Simulation summary

Ba2LaZn2TaO8 (P4/mmm) by HSE06 + SOC => undoped conductivity σ along lattice vector a divided by scattering time τ at 600 K 5.5e-05 ×10¹⁸ per Ω m s, undoped conductivity σ along lattice vector a divided by scattering time τ at 900 K 0.0052 ×10¹⁸ per Ω m s
Ga$_2$Ca$_2$Se$_2$S$_3$ (P$\bar{3}$m1) by r2SCAN + SOC => intrinsic σ/τ at 900 K 0.0021 ×10¹⁸ per Ω m s
GaMgLa (P$\bar{6}$2m) by r2SCAN + SOC (remark: The undoped crystal's own electrons and holes change the coefficient by 10 μV/K or more up to 10²⁰ per cm³ at 300 K, up to 10²¹ at 600 K and up to 10²¹ at 900 K, and the second set's often at heavier doping and lower temperature too. Those values, of which some even have their sign reversed, hang on the overlap, and on giving electrons and holes the same relaxation time. r2SCAN can close a real gap. HSE06 gives these bands no gap) => undoped conductivity σ along lattice vector a divided by scattering time τ at 300 K 16 ×10¹⁸ per Ω m s, undoped conductivity σ along lattice vector a divided by scattering time τ at 600 K 21 ×10¹⁸ per Ω m s, undoped conductivity σ along lattice vector a divided by scattering time τ at 900 K 26 ×10¹⁸ per Ω m s, intrinsic c-axis conductivity per unit relaxation time (σ$_c$/τ) at T = 300 K 36 ×10¹⁸ per Ω m s, intrinsic c-axis conductivity per unit relaxation time (σ$_c$/τ) at T = 600 K 44 ×10¹⁸ per Ω m s, intrinsic c-axis conductivity per unit relaxation time (σ$_c$/τ) at T = 900 K 55 ×10¹⁸ per Ω m s
weberite-type Ag$_2$Te$_2$O$_7$ by r2SCAN + SOC (remark: The undoped crystal's own electrons and holes change the coefficient by 10 μV/K or more up to 10²¹ per cm³ at 300 K, up to 10²¹ at 600 K and up to 10²¹ at 900 K, and the second set's often at heavier doping and lower temperature too. Those values, of which some even have their sign reversed, hang on the overlap, and on giving electrons and holes the same relaxation time. r2SCAN can close a real gap. HSE06 gives these bands a gap of 0.65 eV; The holes are so heavy that they may hop rather than move in bands, which the calculation assumes) => intrinsic c-axis conductivity per unit relaxation time (σ$_c$/τ) at T = 300 K 4.7 ×10¹⁸ per Ω m s, intrinsic c-axis conductivity per unit relaxation time (σ$_c$/τ) at T = 600 K 9.6 ×10¹⁸ per Ω m s, intrinsic c-axis conductivity per unit relaxation time (σ$_c$/τ) at T = 900 K 15 ×10¹⁸ per Ω m s
γ-Cu$_3$SbS$_3$ by HSE06 + SOC => undoped conductivity σ along lattice vector a divided by scattering time τ at 900 K 8e-05 ×10¹⁸ per Ω m s, σ$_{bb}$/τ at zero doping and T = 900 K 3.8e-05 ×10¹⁸ per Ω m s, intrinsic c-axis conductivity per unit relaxation time (σ$_c$/τ) at T = 900 K 8.8e-05 ×10¹⁸ per Ω m s
Mo$_3$WTe$_2$Se$_6$ (P3m1) by HSE06 + SOC => intrinsic σ/τ at 600 K 0.0033 ×10¹⁸ per Ω m s, intrinsic σ/τ at 900 K 0.075 ×10¹⁸ per Ω m s
Ge$_2$As$_2$Te$_5$ (P$\bar{3}$m1) by r2SCAN + SOC (remark: The undoped crystal's own electrons and holes change the coefficient by 10 μV/K or more up to 10¹⁸ per cm³ at 300 K, up to 10¹⁹ at 600 K and up to 10²⁰ at 900 K, and the second set's often at heavier doping and lower temperature too. Those values hang on the gap, and on giving electrons and holes the same relaxation time. r2SCAN usually makes a gap too narrow. HSE06 gives these bands a gap of 0.37 eV) => undoped conductivity σ along lattice vector a divided by scattering time τ at 300 K 0.12 ×10¹⁸ per Ω m s, undoped conductivity σ along lattice vector a divided by scattering time τ at 600 K 2.5 ×10¹⁸ per Ω m s, undoped conductivity σ along lattice vector a divided by scattering time τ at 900 K 8.9 ×10¹⁸ per Ω m s, intrinsic c-axis conductivity per unit relaxation time (σ$_c$/τ) at T = 300 K 0.062 ×10¹⁸ per Ω m s, intrinsic c-axis conductivity per unit relaxation time (σ$_c$/τ) at T = 600 K 1.2 ×10¹⁸ per Ω m s, intrinsic c-axis conductivity per unit relaxation time (σ$_c$/τ) at T = 900 K 4.7 ×10¹⁸ per Ω m s
BiInPt$_2$Ti$_2$ (I$\bar{4}$2d) by r2SCAN + SOC (remark: The undoped crystal's own electrons and holes change the coefficient by 10 μV/K or more up to 10¹⁸ per cm³ at 600 K and up to 10¹⁹ at 900 K, and the second set's often at heavier doping and lower temperature too. Those values hang on the gap, and on giving electrons and holes the same relaxation time) => undoped conductivity σ along lattice vector a divided by scattering time τ at 600 K 0.0069 ×10¹⁸ per Ω m s, undoped conductivity σ along lattice vector a divided by scattering time τ at 900 K 0.15 ×10¹⁸ per Ω m s, intrinsic c-axis conductivity per unit relaxation time (σ$_c$/τ) at T = 600 K 0.0057 ×10¹⁸ per Ω m s, intrinsic c-axis conductivity per unit relaxation time (σ$_c$/τ) at T = 900 K 0.12 ×10¹⁸ per Ω m s
BeMgSi$_2$P$_4$ (I$\bar{4}$) by r2SCAN + SOC => intrinsic σ/τ at 900 K 0.00063 ×10¹⁸ per Ω m s
Hg$_2$Mg$_3$Se$_5$ (I$\bar{4}$m2) by HSE06 + SOC => intrinsic σ/τ at 900 K 0.0012 ×10¹⁸ per Ω m s
CuAg$_2$PO$_4$ (P1) by r2SCAN + SOC (remark: The undoped crystal's own electrons and holes change the coefficient by 10 μV/K or more up to 10¹⁹ per cm³ at 600 K and up to 10²⁰ at 900 K, and the second set's often at heavier doping and lower temperature too. Those values, of which some even have their sign reversed, hang on the gap, and on giving electrons and holes the same relaxation time. r2SCAN usually makes a gap too narrow. HSE06 gives these bands a gap of 1.60 eV) => intrinsic electrical conductivity in the most conductive direction divided by the relaxation time at 600 K 0.027 ×10¹⁸ per Ω m s, intrinsic electrical conductivity in the most conductive direction divided by the relaxation time at 900 K 0.40 ×10¹⁸ per Ω m s, undoped electrical conductivity over relaxation time along the second principal axis at 600 K 0.013 ×10¹⁸ per Ω m s, undoped electrical conductivity over relaxation time along the second principal axis at 900 K 0.20 ×10¹⁸ per Ω m s, electrical conductivity divided by relaxation time (undoped, third-best conducting axis, 600 K) 0.0078 ×10¹⁸ per Ω m s, electrical conductivity divided by relaxation time (undoped, third-best conducting axis, 900 K) 0.12 ×10¹⁸ per Ω m s
Au$_2$CaGeSe$_4$ (I222) by r2SCAN + SOC (remark: The undoped crystal's own electrons and holes change the coefficient by 10 μV/K or more up to 10¹⁸ per cm³ at 900 K, and the second set's often at heavier doping and lower temperature too. Those values hang on the gap, and on giving electrons and holes the same relaxation time. r2SCAN usually makes a gap too narrow. HSE06 gives these bands a gap of 1.52 eV) => intrinsic σ/τ at 600 K 9.7e-05 ×10¹⁸ per Ω m s, intrinsic σ/τ at 900 K 0.0062 ×10¹⁸ per Ω m s